DFT results

rhodium tin germanide (Rh2Sn6Ge) [P-3m1, no. 164] by r²SCAN → cell volume (72 atoms) 1764 Å³
AlNbO4 [P2/c] by SevenNet-l3i5 (machine-learned potential) → cell volume (12 atoms) 125.0 Å³, volume per atom 10.42 Å³
sodium lithium niobium oxide (NaLi3Nb4O12) [Im-3, no. 204] by r²SCAN → cell volume 432.0 Å³, number of formula units Z 2
P2O2Se [I4/mmm, no. 139] by GGA-PBEsol → cell volume (10 atoms) 122.1 Å³
InAl2PAs2 [Immm, no. 71] by DFT-LDA → cell volume (Z = 2) 221.6 Å³
lanthanum palladium indium phosphide (LaPd5InP2) [P4/mmm, no. 123] by r²SCAN → cell volume 151.5 Å³, number of formula units Z 1
InGaPAs [P3m1, no. 156] by PET-OMAD-S+D3(BJ) (machine-learned potential) → cell volume 93.39 Å³, number of atoms in the cell 4
Tl2Cu6SeS3 [Cm, no. 8] by r²SCAN → cell volume 443.4 Å³, number of formula units Z 2
OsAsSe [P21/c, no. 14] by r2SCAN+rVV10 → cell volume 213.8 Å³, number of atoms in the cell 12
Ca2Mg4Te5S [C2/m, no. 12] by GGA-PBEsol → cell volume (24 atoms) 624.8 Å³, volume per atom 26.03 Å³
Hf3Zn2Sn [P4/mmm] by HSE → cell volume (6 atoms) 116.3 Å³
Ag2BeSiO4 [Pca21, no. 29] by HSE → cell volume (Z = 8) 717.4 Å³
In5P3Te3 [Pmm2, no. 25] by r²SCAN → cell volume (11 atoms) 334.5 Å³, volume per atom 30.41 Å³
germanium (Ge) by GFN1-xTB (tight binding) → cell volume 195.0 Å³, number of atoms in the cell 8
Cu2CdSnS2Te2 [Fmm2, no. 42] by r²SCAN → cell volume (Z = 4) 814.9 Å³, volume per atom 25.46 Å³
Hg4Se3Te [P3m1, no. 156] by Stillinger-Weber (force field) → cell volume 235.7 Å³, number of atoms in the cell 8